First-principles data

Calculations on Ba2CeThO6 in P2_1/c, monoclinic with r²SCAN yield an electrons per atom (filled shells, Th 6d) of 1.5, a band centre from the valence band top (filled shells, Th 6d) of -2.25 eV, an electrons per atom (filled shells, Th 5f) of 0.7, a band centre from the valence band top (filled shells, Th 5f) of -1.20 eV, an electrons per atom (filled shells, O 2p) of 4.9 and a band centre from the valence band top (filled shells, O 2p) of -1.45 eV.
Calculations on Cu3WTe4 in P-43m, cubic with r²SCAN+rVV10 yield an electrons per atom (filled shells, Cu 3d) of 9.7, a band centre from the Fermi level (filled shells, Cu 3d) of -3.80 eV, an electrons per atom (filled shells, W 5d) of 5.2, a band centre from the Fermi level (filled shells, W 5d) of -3.60 eV, an electrons per atom (filled shells, Te 5s) of 1.8 and a band centre from the Fermi level (filled shells, Te 5s) of -12.54 eV.
Calculations on Sc3Cu2Ga3 in Cmcm, orthorhombic with r²SCAN yield an electrons per atom (filled shells, Sc 3d) of 1.8, a band centre from the Fermi level (filled shells, Sc 3d) of -1.70 eV, an electrons per atom (filled shells, Cu 3d) of 9.6, a band centre from the Fermi level (filled shells, Cu 3d) of -3.48 eV, an electrons per atom (filled shells, Ga 4s) of 1.2 and a band centre from the Fermi level (filled shells, Ga 4s) of -6.58 eV.
With r²SCAN, we obtain for MgPd6In3 in P21/m an electrons per atom (filled shells, Pd 4d) of 9.4, a band centre from the Fermi level (filled shells, Pd 4d) of -3.03 eV, an electrons per atom (filled shells, In 5s) of 1.1, a band centre from the Fermi level (filled shells, In 5s) of -6.49 eV, an electrons per atom (filled shells, In 5p) of 2.1 and a band centre from the Fermi level (filled shells, In 5p) of -3.76 eV.
Calculations on Ba3Fe2TcO9 in P-3m1, trigonal with r²SCAN+U yield an electrons per atom (filled shells, O 2p) of 5.1 and a band centre from the Fermi level (filled shells, O 2p) of -3.36 eV.
With r²SCAN+U, we obtain for Tl5Ce2F12 in C2/m, monoclinic an electrons per atom (filled shells, Ce 4f) of 0.9, a band centre from the Fermi level (filled shells, Ce 4f) of -1.62 eV, an electrons per atom (filled shells, F 2p) of 5.5 and a band centre from the Fermi level (filled shells, F 2p) of -4.30 eV.
With r²SCAN+rVV10, we obtain for YMgInCl6 in P-31c, trigonal an electrons per atom (filled shells, Y 4d) of 1.6, an electrons per atom (filled shells, In 5s) of 2.0, a band centre from the valence band top (filled shells, In 5s) of -1.75 eV, an electrons per atom (filled shells, In 5p) of 0.7, an electrons per atom (filled shells, Cl 3p) of 5.5 and a band centre from the valence band top (filled shells, Cl 3p) of -2.90 eV.
Calculations on C14H12N2NiO4 in P2_1/c, monoclinic with r²SCAN+rVV10 yield an electrons per atom (filled shells, N 2p) of 3.2, a band centre from the valence band top (filled shells, N 2p) of -6.75 eV, an electrons per atom (filled shells, H 1s) of 0.6, a band centre from the valence band top (filled shells, H 1s) of -6.83 eV, an electrons per atom (filled shells, Ni 3d) of 8.4 and a band centre from the valence band top (filled shells, Ni 3d) of -1.60 eV.
Calculations on Co3O2F4 in P-1, triclinic with r²SCAN+U yield an electrons per atom (filled shells, Co 3d) of 6.9, a band centre from the Fermi level (filled shells, Co 3d) of -4.30 eV, an electrons per atom (filled shells, O 2p) of 5.0, a band centre from the Fermi level (filled shells, O 2p) of -3.31 eV, an electrons per atom (filled shells, F 2p) of 5.7 and a band centre from the Fermi level (filled shells, F 2p) of -4.91 eV.
With r²SCAN, we obtain for V4Al5 in I4/mmm, tetragonal an electrons per atom (filled shells, V 3d) of 4.0, a band centre from the Fermi level (filled shells, V 3d) of -1.91 eV, an electrons per atom (filled shells, Al 3p) of 2.3 and a band centre from the Fermi level (filled shells, Al 3p) of -4.14 eV.
Calculations on Y4CrGa12 in Im-3m with r²SCAN yield an electrons per atom (filled shells, Y 4d) of 2.3, a band centre from the Fermi level (filled shells, Y 4d) of -2.61 eV, an electrons per atom (filled shells, Cr 3d) of 5.0, a band centre from the Fermi level (filled shells, Cr 3d) of -1.99 eV, an electrons per atom (filled shells, Ga 4s) of 1.1 and a band centre from the Fermi level (filled shells, Ga 4s) of -6.28 eV.
Calculations on CeTiO3Cl in C2/m, monoclinic with r²SCAN+U yield an electrons per atom (filled shells, Ce 5d) of 1.2, a band centre from the valence band top (filled shells, Ce 5d) of -5.03 eV, an electrons per atom (filled shells, Ce 4f) of 1.2, a band centre from the valence band top (filled shells, Ce 4f) of -0.41 eV, an electrons per atom (filled shells, Ti 3d) of 1.9 and a band centre from the valence band top (filled shells, Ti 3d) of -5.41 eV.
With r²SCAN, we obtain for Sc2TaIr9 in P4/mmm, tetragonal an electrons per atom (filled shells, Sc 3d) of 2.0, a band centre from the Fermi level (filled shells, Sc 3d) of -2.69 eV, an electrons per atom (filled shells, Ta 5d) of 3.9, a band centre from the Fermi level (filled shells, Ta 5d) of -3.66 eV, an electrons per atom (filled shells, Ir 5d) of 7.9 and a band centre from the Fermi level (filled shells, Ir 5d) of -3.07 eV.
Calculations on RbK2Au3P2 in R-3m, rhombohedral with r²SCAN+rVV10 yield an electrons per atom (filled shells, Rb 4p) of 6.0, a band centre from the valence band top (filled shells, Rb 4p) of -11.97 eV, an electrons per atom (filled shells, K 3p) of 6.0, a band centre from the valence band top (filled shells, K 3p) of -14.44 eV, an electrons per atom (filled shells, Au 5d) of 9.7 and a band centre from the valence band top (filled shells, Au 5d) of -3.86 eV.
Calculations on CrMn3Ga2C2 in P3m1, trigonal with r²SCAN yield an electrons per atom (filled shells, Ga 4p) of 2.3, a band centre from the Fermi level (filled shells, Ga 4p) of -3.88 eV, an electrons per atom (filled shells, C 2p) of 3.3 and a band centre from the Fermi level (filled shells, C 2p) of -5.17 eV.
Calculations on BaInGa2Ge in Imm2, orthorhombic with r²SCAN yield an electrons per atom (filled shells, Ge 4p) of 3.0 and a band centre from the Fermi level (filled shells, Ge 4p) of -3.27 eV.